Simulation summary

Within PBEsol, AlB2-type NbB₂ is found to have a density of 6.971 g/cm³, a mean distance to the nearest neighbour of 2.001 Å, a lattice constant a of 3.096 Å, a lattice constant c of 3.286 Å and a mean distance from the Nb site to its 12 nearest neighbours of 2.428 Å. As measured, it has a density of 6.97 g/cm³ (hexagonal) and a = 3.086 Å (hexagonal).

monoclinic NiCoTe₂O₆ [C2] was studied in r2SCAN+U, where its Curie temperature equals 40 K, its mean field temperature equals 70 K, its Curie Weiss temperature equals -85 K, its magnon bandwidth equals 21 meV, its spin wave stiffness equals 123 meV Å² and its exchange stiffness equals 0.34 pJ/m.

Within r2SCAN+rVV10 with HSE06 band edges, Fd-3m Si(110) on P-4m2 CdZnTe2(100) [zincblende (110)] is found to have a valence offset (film less substrate) of 0.46 eV and a conduction offset (film less substrate) of 0.05 eV.

Within PBEsol + spin-orbit coupling, hexagonal Re₃N [P6̄m2] is found to have a plasma energy of 6.1 eV, a root mean square Fermi speed of 0.62 ×10⁶ m/s, a states of both spins at Fermi level of 0.44 per eV per atom, an electron phonon coupling lambda of 0.46, a transport electron phonon coupling of 0.49 and a phonon energy below which half of the transport coupling lies of 22 meV.